Computed values

| compound | space group | theory | remark | result |
|---|---|---|---|---|
| ZnGe₃Sb₂ | P-42₁m, tetragonal | r²SCAN | - | magnetic moment 0.00 μB/formula unit |
| Ba₂RhNbO₆ | P-6m2, hexagonal | r²SCAN | - | magnetic moment 0.00 μB per formula unit |
| Ni₆PdCo | P4/mmm, tetragonal | WC | - | total spin moment per formula unit 5.96 μB |
| ZrBe | Cmcm, orthorhombic | r²SCAN | the magnetic order is undecided | magnetic moment 0.6 μB per formula unit |
| Li₃W₄O₄(PO₄)₅ | Cc, monoclinic | r2SCAN+U | the magnetic order is undecided | total spin moment per formula unit 4.00 μB |
| Mg₆BiSbN₂ | Fm-3m, cubic | r2SCAN+rVV10 | - | magnetic moment 0.00 μB per formula unit |
| Fe2NiSi | F-43m | GGA-PBEsol | - | total magnetic moment 4.47 μB/formula unit |
| YAu₂O₄ | I4₁/a, tetragonal | r²SCAN | - | magnetic moment 0.00 μB/formula unit |
| monoclinic TaTe₂ | C2/m, monoclinic | optB88-vdW | - | net moment 0.00 μB/formula unit |
| EuPdIn | P-62m, hexagonal | r²SCAN | - | net magnetic moment 0.00 μB/formula unit |
| TaFe₂B₂ | Cmmm, orthorhombic | r2SCAN+rVV10 | - | net magnetic moment per formula unit 0.00 μB |
| K₂MnVBr₆ | P2₁/c, monoclinic | r2SCAN+U | - | magnetic moment 8.0 μB/formula unit |
| OsPd6Pt9P2 | C2/m | r²SCAN | - | net moment 0.00 μB/formula unit |
| NdNi₂SbO₆ | R3, rhombohedral | r2SCAN+U+rVV10 | 4f moments left out | magnetic moment per formula unit 0.00 μB |
| Gd₂Pd₂Pb | P4/mbm, tetragonal | r²SCAN | - | magnetic moment 0.00 μB/formula unit |
| Co3Se4 | C2/m | r2SCAN+rVV10 | - | net moment 0.00 μB/formula unit |